At the r²SCAN level, tetragonal FeRh3 (space group I4/mmm) (remark: metallic, and in good metals electrons carry most of the heat) shows a bulk over shear modulus of 1.99, a longitudinal sound speed of 6.02 km/s, a transverse sound speed of 3.30 km/s, a mean sound speed of 3.68 km/s, a Debye temperature of 461 K and a minimum lattice thermal conductivity of 1.2 W/(m K).
At the r²SCAN level, Y2Ir3Pd2B4 (space group Fmmm) (remark: metallic, and in good metals electrons carry most of the heat) shows a bulk over shear modulus of 2.68, a longitudinal sound speed of 5.24 km/s, a transverse sound speed of 2.62 km/s, a mean sound speed of 2.94 km/s, a Debye temperature of 363 K and a minimum lattice thermal conductivity of 1.0 W/(m K).
According to r2SCAN+rVV10, NaMn(SCN)3·3H2O (space group P-3) has a bulk over shear modulus of 2.34, a longitudinal sound speed of 4.03 km/s, a transverse sound speed of 2.10 km/s, a mean sound speed of 2.35 km/s, a Debye temperature of 296 K and a minimum lattice thermal conductivity of 0.82 W/(m K).
At the r2SCAN+U level, monoclinic Ag3MnF6 (space group P2_1/c) shows a bulk over shear modulus of 5.82, a longitudinal sound speed of 3.49 km/s, a transverse sound speed of 1.30 km/s, a mean sound speed of 1.48 km/s, a Debye temperature of 183 K and a minimum lattice thermal conductivity of 0.59 W/(m K).
At the r²SCAN level, Ca3Pd4Sn2 (space group C2/m) (remark: metallic, and in good metals electrons carry most of the heat) shows a bulk over shear modulus of 2.66, a longitudinal sound speed of 4.01 km/s, a transverse sound speed of 2.01 km/s, a mean sound speed of 2.25 km/s, a Debye temperature of 237 K and a minimum lattice thermal conductivity of 0.56 W/(m K).
According to r²SCAN, Mn3RuN (space group Pmmm) (remark: metallic, and in good metals electrons carry most of the heat) has a bulk over shear modulus of 1.46, a longitudinal sound speed of 5.98 km/s, a transverse sound speed of 3.58 km/s, a mean sound speed of 3.96 km/s, a Debye temperature of 517 K and a minimum lattice thermal conductivity of 1.4 W/(m K).
At the r²SCAN level, tetragonal VW5Mo4 (space group P4/mmm) (remark: metallic, and in good metals electrons carry most of the heat) shows a bulk over shear modulus of 2.16, a longitudinal sound speed of 5.69 km/s, a transverse sound speed of 3.04 km/s, a mean sound speed of 3.40 km/s, a Debye temperature of 406 K and a minimum lattice thermal conductivity of 1.1 W/(m K).
According to r²SCAN, orthorhombic La5Rh4 (space group Pnma) (remark: metallic, and in good metals electrons carry most of the heat) has a bulk over shear modulus of 4.53, a longitudinal sound speed of 3.31 km/s, a transverse sound speed of 1.37 km/s, a mean sound speed of 1.55 km/s, a Debye temperature of 158 K and a minimum lattice thermal conductivity of 0.40 W/(m K).
According to r²SCAN, tetragonal Ca4Al6CrO16 (space group I-4) has a bulk over shear modulus of 2.41, a longitudinal sound speed of 6.83 km/s, a transverse sound speed of 3.53 km/s, a mean sound speed of 3.95 km/s, a Debye temperature of 479 K and a minimum lattice thermal conductivity of 1.3 W/(m K).
At the r2SCAN+U level, ZnCoF4 (space group C2/c) shows a bulk over shear modulus of 1.95, a longitudinal sound speed of 4.30 km/s, a transverse sound speed of 2.38 km/s, a mean sound speed of 2.65 km/s, a Debye temperature of 355 K and a minimum lattice thermal conductivity of 1.0 W/(m K).
At the r2SCAN+rVV10 level, monoclinic Sr2LaZn2As4 (space group C2/m) (remark: metallic, and in good metals electrons carry most of the heat) shows a bulk over shear modulus of 1.65, a longitudinal sound speed of 4.31 km/s, a transverse sound speed of 2.49 km/s, a mean sound speed of 2.77 km/s, a Debye temperature of 283 K and a minimum lattice thermal conductivity of 0.61 W/(m K).
At the r²SCAN level, tetragonal La2Au4ZnGa3 (space group P-4m2) (remark: metallic, and in good metals electrons carry most of the heat) shows a bulk over shear modulus of 3.41, a longitudinal sound speed of 3.62 km/s, a transverse sound speed of 1.67 km/s, a mean sound speed of 1.88 km/s, a Debye temperature of 203 K and a minimum lattice thermal conductivity of 0.51 W/(m K).
According to r²SCAN, tetragonal LaMnFeC2 (space group I-4m2) (remark: metallic, and in good metals electrons carry most of the heat) has a bulk over shear modulus of 1.92, a longitudinal sound speed of 6.16 km/s, a transverse sound speed of 3.41 km/s, a mean sound speed of 3.80 km/s, a Debye temperature of 486 K and a minimum lattice thermal conductivity of 1.3 W/(m K).
At the r²SCAN level, monoclinic Sr6Sc2Al4O15 (space group C2) shows a bulk over shear modulus of 1.70, a longitudinal sound speed of 6.89 km/s, a transverse sound speed of 3.96 km/s, a mean sound speed of 4.40 km/s, a Debye temperature of 549 K and a minimum lattice thermal conductivity of 1.5 W/(m K).
At the r²SCAN level, orthorhombic Sr3Ca4Sn4 (space group Immm) shows a bulk over shear modulus of 1.67, a longitudinal sound speed of 3.84 km/s, a transverse sound speed of 2.21 km/s, a mean sound speed of 2.46 km/s, a Debye temperature of 224 K and a minimum lattice thermal conductivity of 0.43 W/(m K).
At the r²SCAN level, tetragonal La3Ru2Pd (space group P4/mmm) (remark: metallic, and in good metals electrons carry most of the heat) shows a bulk over shear modulus of 4.53, a longitudinal sound speed of 3.60 km/s, a transverse sound speed of 1.49 km/s, a mean sound speed of 1.68 km/s, a Debye temperature of 176 K and a minimum lattice thermal conductivity of 0.45 W/(m K).